Formula  Space group  System  Theory  Remark  Result
EuMgGe  Pnma, orthorhombic  -  DFT (r2SCAN)  -  computed band gap in the semiconducting spin channel 0.44 eV
CsFeVF6  Imma, orthorhombic  -  r²SCAN+U  -  E_f -3.02 eV atom⁻¹
GaAl4P4As  I-4, tetragonal  -  GFN1-xTB (tight binding)  -  lowest Γ-point phonon frequency excluding acoustic modes (imaginary reported as negative) 106.4 cm⁻¹
marcasite-type RuAs2  Pnnm  -  DFT (r2SCAN)  -  axial thermal expansivity (1/a)(da/dT) at 300 K 7.2 10⁻⁶/K; b-axis CTE at 300 K 6.8 10⁻⁶/K; linear thermal expansion coefficient along the c axis at 300 K 5.8 10⁻⁶/K
Ga2TiO5  C2/c, monoclinic  -  DFT (r2SCAN)  -  atomic volume 10.1 Å³/atom
K2W(O2)4  R-3c, rhombohedral  -  DFT (r2SCAN)  -  CBM effective mass 28.00 mₑ
Ba2Sb4SiS10  P42/mbc, tetragonal  -  r²SCAN+rVV10 shifted to the HSE06 gap  -  computed energy difference ΔE (absorption onset minus band gap) 0.52 eV; photon energy at which the direct absorption coefficient reaches 10 μm⁻¹ 3.02 eV; linear absorption coefficient (direct transitions, 589 nm) 0.00 per μm; ideal PCE at 0.5 μm absorber thickness (direct transitions only) 8.8 %
La2MgNi16  R3m, rhombohedral  -  DFT (r2SCAN)  -  magnetization M 0.37 μB per atom
orthorhombic ScSi(001) on cubic RbHgF3(110), fit 2  -  -  r²SCAN+rVV10  -  minimum atom–atom distance between film and substrate 1.80 Å; interface dipole Δ -1.52 eV
beta-TiCu3  -  -  DFT (r2SCAN)  -  E_f -0.10 eV atom⁻¹
Cs3Rb2NaCl6  C2/m, monoclinic  -  r²SCAN+rVV10  -  minimum Na–Cl interatomic distance 2.95 Å; minimum Rb–Cl interatomic distance 3.24 Å; minimum Cs–Cl interatomic distance 3.37 Å
AuTe2I  Pmma, orthorhombic  conduction electrons  r²SCAN + spin-orbit coupling  The undoped crystal's own electrons and holes change the coefficient by 10 μV/K or more up to 10²⁰ per cm³ at 300 K, up to 10²¹ at 600 K and up to 10²¹ at 900 K, and the second set's often at heavier doping and lower temperature too. Those values, of which some even have their sign reversed, hang on the overlap, and on giving electrons and holes the same relaxation time. r2SCAN can close a real gap. HSE06 gives these bands no gap  S (900 K, doping 1e+18 cm⁻³) 10 μV/K; S (900 K, doping 1e+19 cm⁻³) 9 μV/K; S (900 K, doping 1e+21 cm⁻³) -61 μV/K
CaCoF5  C2/m, monoclinic  (001) in-plane biaxial strain of -2%  hybrid DFT (HSE06)  -  computed band-gap energy 4.44 eV
G-phase MnAl12  -  (001) in-plane biaxial strain of +1.5%  vdW-DF  -  DOS near EF (about ±0.4 eV) 0.306 states/eV per atom
wurtzite InN  P63mc  -3% biaxial strain in the (10-10) plane  DFT (r2SCAN)  -  elastic strain energy 20.54 meV/atom; average in-plane stress (σxx + σyy)/2 (tensile > 0) -6.865 GPa
BiCrSnO6  P42nm  -  hybrid DFT (HSE06)  -  clamped-ion dielectric permittivity ε(∞) 5.02; real part of the refractive index 2.24; n_max − n_min 0.169; below-bandgap Fresnel reflectance 0.147; electronic polarisability 14.7 Å³ per formula unit
Li2HgSiSe4  I-42m  (101) surface  r²SCAN+rVV10  perhaps lowered by a distortion  surface energy per unit area 0.59 J/m2
BiGeF7  P21, monoclinic  for T = 300 K  DFT (r2SCAN)  -  intragrain lattice thermal conductivity along a for a grain size of 100 nm 1.0 W/m·K; phonon thermal conductivity in the b direction inside one 100 nm grain 1.1 W/m·K; lattice contribution to the thermal conductivity along c within one grain of size 100 nm 0.99 W/m·K
SrV4O10  Cm  -  r²SCAN+U  without LO-TO splitting  maximum zone-center phonon frequency (no LO-TO splitting) 1024 cm⁻¹
hexagonal WB2(0001)/cubic CdTe(110) stack  -  -  r²SCAN+rVV10 with HSE06 band edges  this method failed a lab check: a barrier's change between two metals on one substrate  n-SBH -0.153 eV; p-SBH 1.44 eV
Tl2GeTeO6  R3, rhombohedral  -  r²SCAN+rVV10  -  electron occupation of the 2p subshell per oxygen atom 5.0; DOS-weighted average of E − E_VBM over occupied O 2p states -3.69 eV
Rb2Ti2O5  C2/m, monoclinic  -  r²SCAN shifted to the HSE06 gap  -  static refractive index n(0) 1.83; clamped-ion dielectric permittivity ε(∞) 3.37; refractive index at 589 nm 1.87; long-wavelength Δn 0.126; optical anisotropy Δn (589 nm) 0.133; Abbe value 33
RuB2  Pmmn  holes  HSE06 + spin-orbit coupling  -  (PF/τ)_max (300 K) 0.047 ×10¹⁰ W/(m K² s); (PF/τ)_max (600 K) 0.11 ×10¹⁰ W/(m K² s); (PF/τ)_max (900 K) 0.15 ×10¹⁰ W/(m K² s)
La-terminated La2SiO5(010) (X1 oxyorthosilicate structure)–Ru(0001) interface  -  -  r²SCAN+rVV10 with HSE06 band edges  -  n-SBH 2.40 eV
Sr7Pb3N2  Cmmm, orthorhombic  (0 4 1)-oriented surface  DFT (r2SCAN)  -  surface energy per unit area 0.67 J/m2
V2Ir2GeSi  Pm  193Ir Mössbauer spectrum  DFT (r2SCAN)  -  average isomer shift relative to Ir metal 1.62 mm/s
Co8Cu  I4/mmm, tetragonal  -  DFT (r2SCAN)  -  calculated density 9.06 g/cm³; E_coh per atom 4.58 eV atom⁻¹; total density of states (TDOS) at EF 0.62 per eV per atom
wurtzite AlAs  -  for T = 600 K  DFT (r2SCAN)  -  third- to second-order force ratio F3/F2 in percent at classical thermal displacements 23; four-phonon share of heat-carrying phonon scattering in per cent 31; tunnelling contribution as a percentage of thermal conductivity 0.00
K2SnHfSe4  P2/m, monoclinic  +3.38% shear, axes [100] and [010]  r²SCAN+SOC  -  elastic strain energy 3.176 meV/atom; tangential stress 1.066 GPa
La6Rh2IrN  R3  -  DFT (r2SCAN)  -  average volume of lanthanum atoms by Bader partitioning 26.8 Å3; average volume of rhodium atoms by Bader partitioning 33.3 Å3; average volume of iridium atoms by Bader partitioning 33.4 Å3; average volume of nitrogen atoms by Bader partitioning 17.2 Å3
TiNi4As2  P42/mnm, tetragonal  -  r²SCAN + spin-orbit coupling  -  orbital moment μL of Ni for spins parallel to the c axis 0.004 Bohr magnetons; m_orb(Ti) for M ∥ a -0.002 Bohr magnetons; m_orb(Ni) for M ∥ a 0.006 Bohr magnetons
Ta2CuAu  P4mm  -  DFT (r2SCAN)  -  electron occupation of the 5d subshell per tantalum atom 4.1; centroid of the occupied Ta 5d PDOS (EF = 0) -2.23 eV; electron occupation of the 3d subshell per copper atom 9.7; centroid of the occupied Cu 3d PDOS (EF = 0) -3.18 eV; electron occupation of the 5d subshell per gold atom 9.6; centroid of the occupied Au 5d PDOS (EF = 0) -5.33 eV